Simulation summary

Compound  Symmetry  System  Method  Remark  Result
zinc-blende ZnSe  -  F interstitial migration, charge state -1  HSE06  -  migration barrier (in all three dimensions) 1.23 eV
ordered zinc-blende GaInAs2  -  Cr interstitial migration, charge state +1, unpaired electrons: 5  HSE06  -  migration barrier (within the (0 0 1) plane) 0.42 eV
SiGe  -  P migration by the interstitial mechanism, ordered zinc-blende, charge +1  RPA+ on HSE06's orbitals  -  migration barrier (in all three dimensions) 0.46 eV
rhombohedral RhSmSr3O6  R-3c, no. 167  O diffusion via vacancies, ion charge: -2, path: the easiest  HSE06 on a learned potential's paths  -  migration barrier 0.91 eV
wurtzite ZnO  -  Hf interstitial migration, charge state +4  r2SCAN  this method missed its lab check  migration barrier (within the (0 0 1) plane) 1.87 eV
α-quartz SiO2  -  H interstitial migration, charge state +1  r2SCAN  -  migration barrier (along [0 0 1]) 0.31 eV; upper bound on the migration barrier (in all three dimensions) 0.66 eV
zinc-blende GaP  -  Pd interstitial migration, charge state 0  RPA+ on HSE06's orbitals  -  migration barrier (in all three dimensions) 0.38 eV
θ-Al2O3  -  migration of the Cl(O)–Va(O) pair, charge state +3  HSE06  -  migration barrier (along [0 1 0]) 2.42 eV; top of the highest hop in which the guest moves 1.80 eV
zinc-blende GaAs  -  H interstitial migration, charge state +1  RPA+ on HSE06's orbitals  -  migration barrier (in all three dimensions) 0.72 eV
orthorhombic Zr3N4  Pnma, no. 62  N diffusion via vacancies, ion charge: -3, path: the easiest  r2SCAN on a learned potential's paths  -  migration barrier 1.62 eV
3C-SiC  -  migration of the N(C)–Va(C) pair, charge state +1  HSE06  -  migration barrier (in all three dimensions) 4.04 eV; top of the highest hop in which the guest moves 3.66 eV
cubic YLa3O6  Ia-3, no. 206  La diffusion via vacancies, ion charge: 3, path: the easiest  HSE06 on a learned potential's paths  -  migration barrier 1.98 eV
Sr5Sn2As6  Pbam  Sr migration by the interstitial mechanism, charge: 2, path: the easiest  r2SCAN+rVV10 on a learned potential's paths  -  migration barrier 0.83 eV
zinc-blende CdTe  -  Ca interstitial migration, charge state +2  r2SCAN  -  migration barrier (in all three dimensions) 1.09 eV
cubic Al3GaAs4  P-43m, no. 215  Al interstitial migration, ion charge: 3, path: the easiest  r2SCAN on a learned potential's paths  -  migration barrier 1.14 eV
cubic ZrSr6O8  Fm-3m, no. 225  Sr interstitial migration, ion charge: 2, path: the easiest  r2SCAN on a learned potential's paths  -  migration barrier 2.94 eV
rutile GeO2  -  Pd interstitial migration, charge state 0  HSE06  -  migration barrier (along [0 0 1]) 0.24 eV
zinc-blende ZnTe  -  Mn interstitial migration, charge state +2, unpaired electrons: 5  HSE06  -  migration barrier (in all three dimensions) 0.56 eV
bixbyite In2O3  -  migration of the Sn(In)–Va(In) pair, charge state -2  r2SCAN  -  migration barrier (in all three dimensions) 2.75 eV; top of the highest hop in which the guest moves 2.75 eV
monoclinic ZrO2  -  Ga interstitial migration, charge state +3  RPA+ on HSE06's orbitals  this method missed its lab check  migration barrier (within the (1 0 0) plane) 2.45 eV
monoclinic WAlO4  C2/m, no. 12  O diffusion via vacancies, ion charge: -2, path: the easiest  HSE06 on a learned potential's paths  -  migration barrier 1.26 eV
rhombohedral Nb3TaLi4O12  R3, no. 146  Li diffusion via vacancies, ion charge: 1, path: the easiest  r2SCAN on a learned potential's paths  -  migration barrier 1.29 eV
diamond-cubic Si  -  Zr interstitial migration, charge state +1, unpaired electrons: 3  r2SCAN  If the spin changes on the way, to 1 unpaired electrons, the barrier in r2SCAN could be as low as 2.15 eV; If the spin changes on the way, to 1 unpaired electrons, the barrier in HSE06 could be as low as 2.20 eV  migration barrier (in all three dimensions) 2.52 eV
rutile SnO2  -  Ar interstitial migration, charge state 0  r2SCAN  -  migration barrier (along [0 0 1]) 0.24 eV; upper bound on the migration barrier (in all three dimensions) 2.17 eV
TiO2  -  B migration by the interstitial mechanism, rutile, charge +3  CCSD(T) embedded in RPA+  this method missed its lab check  migration barrier (along [0 0 1]) 0.88 eV
Si3N4  P63/m  Pd migration by the interstitial mechanism, β-phase, charge 0  HSE06  -  migration barrier (along [0 0 1]) 0.24 eV
ilmenite-type VCuO3  R-3, no. 148  Cu diffusion via vacancies, ion charge: 1, path: the easiest  r2SCAN on a learned potential's paths  -  migration barrier 0.40 eV
orthorhombic YF3  -  Na interstitial migration, charge state +1  RPA+ on HSE06's orbitals  this method missed its lab check  migration barrier (along [0 1 0]) 1.26 eV
YOF  -  O migration by the vacancy mechanism, rhombohedral, charge +2  CCSD(T) embedded in RPA+  not checked against measurements  migration barrier (one hop, over the shortest distance, 2.78 Å) 0.92 eV
ordered crystalline ZnGaInO4  -  W interstitial migration, charge state +4  r2SCAN  In r2SCAN a form with the displaced host atom further from the guest, or the host further rearranged, lies up to 0.8 eV below the lowest compact form  migration barrier (along [0 1 0]) 0.97 eV; upper bound on the migration barrier (within the (0 0 1) plane) 1.56 eV; upper bound on the migration barrier (in all three dimensions) 2.63 eV
Au  Fm-3m  Au migration by the vacancy mechanism, path: the easiest  r2SCAN on a learned potential's paths  -  migration barrier 0.53 eV
zinc-blende CdSe  F-43m  Cd migration by the vacancy mechanism, charge: 2, path: the easiest  r2SCAN+rVV10 on a learned potential's paths  -  migration barrier 0.86 eV